Computed values

* NaNS2O4F2 (P21/c): r2SCAN+SOC valence spin splitting 0.00 meV, valence spin splitting coefficient α 0.00 eV Å, conduction spin splitting 0.00 meV, conduction spin splitting coefficient α 0.00 eV Å
* Cs4BiPa3O12 (cesium bismuth protactinium oxide) (No. 229): r2SCAN+SOC valence spin splitting 0.00 meV, valence spin splitting coefficient α 0.00 eV Å, conduction spin splitting 0.00 meV, conduction spin splitting coefficient α 0.00 eV Å
* ordered Cs0.5Rb1.5WS4 (No. 164): r2SCAN+SOC valence spin splitting 0.00 meV, valence spin splitting coefficient α 0.00 eV Å, conduction spin splitting 0.00 meV, conduction spin splitting coefficient α 0.00 eV Å
* RbAuO (I4/mmm): r2SCAN+SOC valence spin splitting 0.00 meV, valence spin splitting coefficient α 0.00 eV Å, conduction spin splitting 0.00 meV, conduction spin splitting coefficient α 0.00 eV Å